Simulation summary

AlB3P2As2 (Cmm2, #35) / r2SCAN+SOC / unit cell volume: 237.9 Å³ / number of atoms in the cell: 16 / volume per atom: 14.87 Å³
CrWB2 (I4_1md, #109) / r²SCAN / unit cell volume (Z = 4): 149.7 Å³
Sr2CoIrIn4 (Amm2, #38) / HSEsol / unit cell volume: 365.9 Å³ / number of formula units Z: 2 / volume per atom: 22.87 Å³
Y2Cu2Te3S (Cm) / PET-MAD-S 1.6 (machine-learned potential) / unit cell volume (16 atoms): 411.0 Å³ / volume per atom: 25.69 Å³
Co3NiSi8 (Pm-3m, #221) / GFN1-xTB (tight binding) / unit cell volume: 166.8 Å³ / number of formula units Z: 1 / volume per atom: 13.90 Å³
Ba2Zn (Amm2, #38) / PET-OMat-S (machine-learned potential) (remark: doubtful: it relaxed to a cell whose proportions differ from the given one's by over 8%) / unit cell volume: 288.3 Å³ / number of formula units Z: 2
Au3Ga (Pnma, #62) / PET-OMat-S (machine-learned potential) / unit cell volume: 293.3 Å³ / number of atoms in the cell: 16 / volume per atom: 18.33 Å³
rhombohedral BaTiO3 (R3m, #160) / GGA-PBEsol / unit cell volume (hexagonal axes): 190.4 Å³ / number of atoms in the cell: 15 / volume per atom: 12.69 Å³
Mo2SSeTe2 (R3m, #160) / rVV10 / unit cell volume (hexagonal axes): 411.4 Å³ / number of formula units Z: 3
KEuPd5Ag5 (Cmm2, #35) / PET-OMat-S (machine-learned potential) / unit cell volume: 492.1 Å³ / number of atoms in the cell: 24 / volume per atom: 20.51 Å³
CsSrI3 (Cm) / MACE-MPA-0 (machine-learned potential) / unit cell volume (10 atoms): 548.0 Å³ / volume per atom: 54.80 Å³
AgCuBr6 (P312, #149) / DFT-LDA (remark: doubtful: it relaxed to a cell whose proportions differ from the given one's by over 8%) / unit cell volume (Z = 1): 187.0 Å³
LiNaPb2Cl6 (R3, #146) / PET-OMat-S+D3(BJ) (machine-learned potential) / unit cell volume (hexagonal axes): 779.3 Å³ / number of formula units Z: 3
cubic KSnI3 / PET-OMat-S+D3(BJ) (machine-learned potential) / unit cell volume (Z = 1): 233.7 Å³
Sr5Ga5Sn (P-6m2, #187) / r²SCAN / unit cell volume (Z = 1): 303.4 Å³ / volume per atom: 27.58 Å³
CrBr2F2 (Cmmm, #65) / r2SCAN+rVV10 / unit cell volume: 195.0 Å³ / number of formula units Z: 2 / volume per atom: 19.50 Å³
Mg2CdO3 (P-3m1, #164) / PET-OMat-S (machine-learned potential) / unit cell volume (6 atoms): 65.81 Å³ / volume per atom: 10.97 Å³
ZnThN2 (P4/mmm) / HSE / unit cell volume (4 atoms): 53.84 Å³ / volume per atom: 13.46 Å³
LaAlN2 (P2_1/c, #14) / r2SCAN+rVV10 / unit cell volume: 233.3 Å³ / number of atoms in the cell: 16
Ca2LaNbO6 (R-3) / GGA-PBEsol / unit cell volume (hexagonal axes, Z = 3): 426.7 Å³ / volume per atom: 14.22 Å³
WC-type NbN / r²SCAN / unit cell volume: 21.72 Å³ / number of atoms in the cell: 2
ordered Si0.5Ge0.5 (P-6m2, #187) / MACE-MPA-0 (machine-learned potential) / unit cell volume: 87.35 Å³ / number of atoms in the cell: 4
Fe2CoPt3Ni2 (Pmmm) / EAM (force field) / unit cell volume (Z = 1): 97.75 Å³
KLiSiF6 (P312) / r2SCAN+rVV10 / unit cell volume (9 atoms): 119.2 Å³
sodalite-type Mg4P6N12S / r²SCAN / unit cell volume: 568.7 Å³ / number of formula units Z: 2
Ba3MgS4 (I-43m, #217) / r²SCAN / unit cell volume: 436.2 Å³ / number of formula units Z: 2 / volume per atom: 27.26 Å³
TaZnAl2 (I4/mmm) / SevenNet-l3i5 (machine-learned potential) / unit cell volume (8 atoms): 125.0 Å³
wurtzite ZnS (P6_3mc, #186) / GGA-PBEsol / unit cell volume (Z = 2): 76.90 Å³ / volume per atom: 19.23 Å³
Ba3Sn3Bi4 (Pm, #6) / r²SCAN / unit cell volume (Z = 6): 2308 Å³
SnZr3STe7 (P3m1, #156) / r2SCAN+rVV10 / unit cell volume (Z = 1): 365.7 Å³
ZnIn2S4 (C2/m, #12) / GGA-PBE / unit cell volume: 299.0 Å³ / number of atoms in the cell: 14
SiSn (Cm, #8) / GFN1-xTB (tight binding) / unit cell volume: 321.2 Å³ / number of formula units Z: 6 / volume per atom: 26.77 Å³